First-principles data

[r²SCAN] HfZr5GaSb2 (Amm2): formation energy from the elements = -0.7 eV per atom
[r²SCAN] Mg2ZrIn4 (I4/mmm): formation energy from the elements = -0.3 eV per atom
[PET-OMat-S (machine-learned potential)] La2RhSn4 (Amm2): formation energy from the elements = -0.7 eV per atom
[r²SCAN] Sc2InPuO8 (Cmmm): formation energy from the elements = -2.8 eV per atom
[r²SCAN] WTe9O30 (R-3): formation energy from the elements = -1.1 eV per atom
[r²SCAN] MgHgF4 (P4/mmm): formation energy from the elements = -2.6 eV per atom
[r²SCAN] HfTi3 (P63/mmc): formation energy from the elements = 0.0 eV per atom
[r²SCAN] LaRhTe (P3m1): formation energy from the elements = -1.3 eV per atom
[r²SCAN+rVV10] C10H12Br6N4O (Fdd2): formation energy from the elements = -0.2 eV per atom
[PET-OMat-S+D3(BJ) (machine-learned potential)] Cu2MgCl4 (Ama2): formation energy from the elements = -1.1 eV per atom
[r²SCAN] Sc4Mn2Zn3C3 (C2/c): formation energy from the elements = -0.4 eV per atom
[B3LYP] rocksalt yttrium monosulphide: formation energy from the elements = -2.2 eV per atom
[r²SCAN] Sc2Au2CuAg (I4/mmm): formation energy from the elements = -0.6 eV per atom
[r²SCAN] CuAuSn2 (P-3m1): formation energy from the elements = -0.1 eV per atom
[r²SCAN] La4Rh3Cu (Pmm2): formation energy from the elements = -0.6 eV per atom
[LDA] TaCuAl (I4mm): formation energy from the elements = -0.2 eV per atom
[PBEsol] Na2TiTeO6 (R-3): formation energy from the elements = -2.0 eV per atom
[r²SCAN] Ba2Mg2As2O (C2/m): formation energy from the elements = -1.7 eV per atom
[r²SCAN] zirconium oxide (P4/nbm): formation energy from the elements = -3.7 eV per atom [observed: ZrO2 (baddeleyite, P21/c): formation enthalpy = -262.7 kcal/mol]
[HSE06] MgIn2CdCl6 (R3): formation energy from the elements = -1.3 eV per atom
[r²SCAN] MgTaCo4 (F-43m): formation energy from the elements = 0.0 eV per atom
[r²SCAN+rVV10] AsSCl (P2_1/c): formation energy from the elements = -0.5 eV per atom
[r²SCAN] Y5Ir4Ge10 (P4/mbm): formation energy from the elements = -0.8 eV per atom
[revTPSS] ordered GaTe0.5S0.5 (P4/mmm) (remark: doubtful: it includes the strain energy of another functional's geometry): formation energy from the elements = -0.2 eV per atom